Formula & Space group & Functional & Colour CIELAB (L*) & Colour CIELAB (a*) & Colour CIELAB (b*) & Colour CIELAB (C*) \\
\hline
Mn$_{2}$Fe$_{4}$GeSi & P$\bar{4}$m2 & DFT (r2SCAN) & 77 & 0.00 & 2 & 2 \\
Au8Zn3In2 & Cmmm & DFT (r2SCAN) & 89 & 0.00 & 3 & 3 \\